r2SCAN shifted to the HSE06 gap run on Nd2ThPN5 (I4/mcm) (remark: 4f levels left out) finished: calculated absorption edge offset above Eg = 0.21 eV, lowest photon energy with direct absorption coefficient α_dir ≥ 10 μm⁻¹ = 3.27 eV, direct optical absorption coefficient α at λ = 589 nm = 0.00 per μm, η_max of an ideal 0.5 μm thick solar cell (direct transitions only) = 12.1 %
r2SCAN+rVV10 shifted to the HSE06 gap run on CaMgSnAs2 (Cmc2_1) finished: calculated absorption edge offset above Eg = 0.17 eV, lowest photon energy with direct absorption coefficient α_dir ≥ 10 μm⁻¹ = 2.17 eV, direct optical absorption coefficient α at λ = 589 nm = 9.3 per μm, η_max of an ideal 0.5 μm thick solar cell (direct transitions only) = 28.1 %